Calculations on Th2BP (R-3m) with DFT-r2SCAN yield a volume of the unit cell (hexagonal axes) of 285.8 Å³, a number of formula units Z of 3 and a volume per atom of 23.82 Å³.
With DFT-r2SCAN, we obtain for orthorhombic GaHf3C (Cmcm) a volume of the unit cell of 339.0 Å³, a number of formula units Z of 4 and a volume per atom of 16.95 Å³.